{"formula": "orthorhombic intermetallic Mg₅Pd₆Au", "sg": "Immm, orthorhombic", "xc": "r2SCAN", "resistivity times mean free path along worst axis [×10⁻¹⁶ Ω m²]": 19.9}
{"formula": "tetragonal MoMn₂SnN (molybdenum manganese tin nitride)", "sg": "P4/mmm, tetragonal", "xc": "r2SCAN", "net magnetic moment [μB per atom]": 0.0}
{"formula": "tetragonal K₂YbMgP₂ (potassium ytterbium magnesium phosphide)", "sg": "P4̄m2, tetragonal", "xc": "r2SCAN+rVV10", "electron density of states mass [m_e]": 0.52, "effective density of conduction states at 300 K [per cm³]": 9.5e+18, "distance to the next conduction band [eV]": 0.00, "distance to the next valence band [eV]": 0.00}
{"formula": "cubic intermetallic Sc₃Au", "sg": "Pm3̄n, cubic", "xc": "PBEsol", "density of states within about 0.2 eV of the Fermi level [states/eV per atom]": 1.536, "shear modulus (Hill average) [GPa]": 20.30, "Young's modulus (Hill average) [GPa]": 56.21, "elastic constant C11 [GPa]": 120.0, "elastic constant C12 [GPa]": 61.89, "elastic constant C44 [GPa]": 15.91}
{"formula": "tetragonal intermetallic Mn₂RuIr", "sg": "P4/mmm, tetragonal", "xc": "r2SCAN", "remark": "metallic, and in good metals electrons carry most of the heat", "bulk over shear modulus": 1.62, "longitudinal sound speed [km/s]": 5.52, "transverse sound speed [km/s]": 3.21, "mean sound speed [km/s]": 3.56, "Debye temperature [K]": 446, "minimum lattice thermal conductivity [W/(m K)]": 1.2}
{"formula": "GaAs₁₋ₓSbₓ (x = 0.5625)/AlAs₁₋ₓSbₓ (x = 0.625) heterojunction grown on InP₀.₉₃₇₅Sb₀.₀₆₂₅(001)", "xc": "HSE06+SOC", "electron barrier from the first layer into the second [eV]": 0.451, "hole barrier from the first layer into the second [eV]": 0.386, "theoretical first layer's gap [eV]": 0.643, "theoretical second layer's gap [eV]": 1.480}
{"formula": "cubic Ru₂AlSb (ruthenium aluminum antimonide)", "sg": "Fm3̄m, cubic", "xc": "r2SCAN", "colour CIELAB (L*)": 73, "colour CIELAB (a*)": -1, "colour CIELAB (b*)": -4, "colour CIELAB (C*)": 4}
{"formula": "monoclinic ordered Al₀.₇₅Ga₀.₂₅O", "sg": "C2, monoclinic", "case": "biaxially strained by +2% in the (001) plane", "xc": "r2SCAN", "remark": "doubtful", "mean electron effective mass [electron masses]": 0.88}
{"formula": "trigonal CsMnVCl₆ (cesium manganese vanadium chloride)", "sg": "P312, trigonal", "xc": "MACE-MPA-0 (machine-learned potential)", "elastic constant C44 [GPa]": 4.01, "Poisson's ratio (Hill average)": 0.317, "longitudinal speed of sound in a polycrystal [km/s]": 3.167, "transverse speed of sound in a polycrystal [km/s]": 1.638, "elastic Debye temperature [K]": 171.1}
{"formula": "Ga2SbP", "sg": "I-42d", "xc": "r2SCAN", "electrons per atom (filled shells, Ga 4s)": 1.1, "band centre from the valence band top (filled shells, Ga 4s) [eV]": -7.10, "electrons per atom (filled shells, Ga 4p)": 1.9, "electrons per atom (filled shells, Sb 5s)": 1.4, "band centre from the valence band top (filled shells, Sb 5s) [eV]": -9.36, "electrons per atom (filled shells, Sb 5p)": 3.4}
{"formula": "amorphous La₄₀O₆₀", "case": "Sn_{La} center, site-to-site average", "xc": "r2SCAN", "remark": "the same calculation in HSE06 failed its lab check; a learned potential made the glass", "transition level above valence band (+1/0) [eV]": 2.76, "transition level above valence band (0/-1) [eV]": 1.44, "transition level above valence band (+1/-1) [eV]": 2.10}
{"formula": "Ag2SnSiS4", "sg": "Pmn21", "xc": "r2SCAN+SOC", "r2SCAN gap with the coupling [eV]": 1.95}
{"formula": "rhombohedral Bi₃InS₆ (bismuth indium sulfide)", "sg": "R3m, rhombohedral", "xc": "r2SCAN+rVV10", "energy above hull [meV/atom]": 42, "cohesive energy [eV/atom]": 3.37, "density [g/cm³]": 6.16, "formation energy with spin-orbit coupling [eV/atom]": -0.401}
{"formula": "hexagonal Ti₂Te (titanium telluride)", "sg": "P6₃/mmc, hexagonal", "xc": "r2SCAN+rVV10", "formation energy [eV per atom]": -0.4}
{"formula": "rhombohedral ZnAlPS", "sg": "R3m, rhombohedral", "case": "biaxially strained by +2% in the (101̄0) plane", "xc": "r2SCAN", "energy relative to the unstrained cell [meV/atom]": 7.759, "mean in-plane stress, positive in tension [GPa]": 3.124}
{"formula": "monoclinic C₁₂H₁₂N₄S₂", "sg": "P2₁/c, monoclinic", "xc": "r2SCAN+rVV10 shifted to the HSE06 gap", "refractive index at long wavelengths": 1.84, "electronic permittivity": 3.37, "refractive index at 589 nm": 1.89, "birefringence at long wavelengths": 0.403, "birefringence at 589 nm": 0.451, "Abbe number": 21}
{"formula": "monoclinic La₂NiPtO₆ (lanthanum nickel platinum oxide)", "sg": "C2/m, monoclinic", "xc": "r2SCAN+U and HSE06", "static dielectric constant": 20}
{"formula": "hexagonal Mo₂Ga₂C (molybdenum gallium carbide)", "sg": "P6₃/mmc, hexagonal", "case": "Sn_{Ga} center, 1-in-16 replacement", "xc": "BEEF-vdW", "remark": "doubtful: it includes the strain energy of another functional's geometry", "substitution energy [eV]": 0.3}
{"formula": "triclinic HgVO₃ (mercury vanadium oxide)", "sg": "P1̄, triclinic", "case": "free holes", "xc": "HSE06+SOC", "Seebeck coefficient at 300 K (doping 1e+18 per cm³) [μV/K]": 595, "Seebeck coefficient at 300 K (doping 1e+19 per cm³) [μV/K]": 397, "Seebeck coefficient at 300 K (doping 1e+20 per cm³) [μV/K]": 200, "Seebeck coefficient at 300 K (doping 1e+21 per cm³) [μV/K]": 39}
{"formula": "orthorhombic CuBSSe", "sg": "I2₁2₁2₁, orthorhombic", "xc": "r2SCAN", "theoretical widest gap near the Fermi level [eV]": 1.839, "theoretical gap between filled and empty levels [eV]": 1.839}
{"formula": "trigonal SnP₃O₉", "sg": "P312, trigonal", "case": "free holes", "xc": "r2SCAN+SOC", "remark": "The holes are so heavy that they may hop rather than move in bands, which the calculation assumes", "highest power factor over relaxation time (300 K) [×10¹⁰ W/(m K² s)]": 0.77, "highest power factor over relaxation time (600 K) [×10¹⁰ W/(m K² s)]": 0.40, "highest power factor over relaxation time (900 K) [×10¹⁰ W/(m K² s)]": 0.27}
{"formula": "tetragonal Zn₂SnS₄ (zinc tin sulfide)", "sg": "I4̄2m, tetragonal", "case": "119Sn Mössbauer parameters", "xc": "r2SCAN", "isomer shift against CaSnO3 or SnO2 (Sn) [mm/s]": 1.36, "quadrupole splitting (Sn) [mm/s]": 0.13, "field gradient Vzz (Sn) [×10²¹ V/m²]": -1.53, "field gradient's asymmetry (Sn)": 0.00}
{"formula": "monoclinic Ba₃Mn₂V₄O₁₄F₂", "sg": "C2/m, monoclinic", "xc": "r2SCAN+U", "elastic constant (C46) [GPa]": -5.0}
{"formula": "K2NHS2O7", "sg": "P21/c", "xc": "r2SCAN", "energy above hull [meV/atom]": 170, "cohesive energy [eV/atom]": 4.09, "density [g/cm³]": 2.30}